Calculated properties

Compound & Space group & Theory & Result \\
\hline
Pd1 Zn2 Zr1 & Cmcm, no. 63 & r²SCAN & energy above the convex hull 52 meV per atom; atomisation energy per atom 3.65 eV per atom; total DOS at the Fermi energy 0.73 per eV per atom; Sommerfeld constant without mass enhancement 6.84 mJ/(mol K²); mass density 8.30 g/cm³ \\
In1 Pt5 Sc4 & P4/mmm, no. 123 & r²SCAN & energy above the convex hull 33 meV per atom; atomisation energy per atom 5.86 eV per atom; total DOS at the Fermi energy 0.44 per eV per atom; Sommerfeld constant without mass enhancement 10.5 mJ/(mol K²); mass density 11.89 g/cm³; DFT+SOC formation energy -1.136 eV per atom \\
Zr4CoP & P4/mcc & r²SCAN & energy above the convex hull 117 meV per atom; atomisation energy per atom 5.76 eV per atom; total DOS at the Fermi energy 0.88 per eV per atom; Sommerfeld constant without mass enhancement 12.42 mJ/(mol K²); mass density 6.78 g/cm³ \\
La10Si8O3 & P6/mmm & r²SCAN & energy above the convex hull 8 meV per atom; atomisation energy per atom 5.54 eV per atom; total DOS at the Fermi energy 0.50 per eV per atom; Sommerfeld constant without mass enhancement 24.6 mJ/(mol K²); mass density 5.65 g/cm³ \\
As1 Cu2 Sb1 Sr2 & P$\bar{6}$m2, no. 187 & r²SCAN & energy above the convex hull 21 meV per atom; atomisation energy per atom 3.67 eV per atom; total DOS at the Fermi energy 0.04 per eV per atom; Sommerfeld constant without mass enhancement 0.48 mJ/(mol K²); mass density 5.69 g/cm³; DFT+SOC formation energy -0.868 eV per atom \\
Ba1 Ni3 Sb2 & C2/m, no. 12 & r²SCAN & energy above the convex hull 63 meV per atom; atomisation energy per atom 3.95 eV per atom; total DOS at the Fermi energy 0.60 per eV per atom; Sommerfeld constant without mass enhancement 8.52 mJ/(mol K²); mass density 7.33 g/cm³; DFT+SOC formation energy -0.436 eV per atom \\
Cu4ZnS4 & I-42m & r²SCAN & energy above the convex hull 96 meV per atom; atomisation energy per atom 3.54 eV per atom; total DOS at the Fermi energy 0.55 per eV per atom; Sommerfeld constant without mass enhancement 11.70 mJ/(mol K²); mass density 4.91 g/cm³ \\
Fe5 Ni1 Si2 & P$\bar{4}$m2, no. 115 & r²SCAN & energy above the convex hull 0.0 meV per atom; atomisation energy per atom 4.94 eV per atom; total DOS at the Fermi energy 0.59 per eV per atom; Sommerfeld constant without mass enhancement 11.20 mJ/(mol K²); mass density 7.38 g/cm³ \\
CrFeCo14 & P4/mmm & r²SCAN & energy above the convex hull 84 meV per atom; atomisation energy per atom 4.59 eV per atom; total DOS at the Fermi energy 0.65 per eV per atom; Sommerfeld constant without mass enhancement 24.5 mJ/(mol K²); mass density 8.78 g/cm³ \\
Sr5Al9 & R-3m & r²SCAN & energy above the convex hull 0.0 meV per atom; atomisation energy per atom 3.25 eV per atom; total DOS at the Fermi energy 0.41 per eV per atom; Sommerfeld constant without mass enhancement 13.7 mJ/(mol K²); mass density 3.20 g/cm³ \\
Ga2 Sb1 Y5 & I4/mcm, no. 140 & r²SCAN & energy above the convex hull 11 meV per atom; atomisation energy per atom 4.38 eV per atom; total DOS at the Fermi energy 0.74 per eV per atom; Sommerfeld constant without mass enhancement 13.92 mJ/(mol K²); mass density 5.53 g/cm³; DFT+SOC formation energy -0.773 eV per atom \\
Ca3 Mg1 Se8 Y3 & R$\bar{3}$m, no. 166 & r²SCAN+rVV10 & energy above the convex hull 31 meV per atom; atomisation energy per atom 4.99 eV per atom; total DOS at the Fermi energy 0.20 per eV per atom; Sommerfeld constant without mass enhancement 7.2 mJ/(mol K²); mass density 4.49 g/cm³ \\